Simulation summary

When Na2Zn2Si2O7 (space group Ama2, #40) (temperature: 300 K) is calculated with r2SCAN, the lattice thermal conductivity within one 100 nm grain (a) is 1.9 W/(m K), the lattice thermal conductivity within one 100 nm grain (b) is 1.7 W/(m K) and the lattice thermal conductivity within one 100 nm grain (c) is 2.3 W/(m K). We ran r²SCAN+rVV10 on Fm-3m NdSb(100) on Pmc21 AlInN2(010) [wurtzite (10-10)] (remark: this method failed a lab check: work of separation) and found that its work of separation is 1.29 J/m². We ran OFR2 on CdZn3S2Se2 (space group Amm2, #38) and found that its hole mass (harmonic mean over directions) is 0.337 m_e. We ran r2SCAN on ZnCdAt4 (space group P2221, #17) and found that its formation energy is -0.81 eV/atom.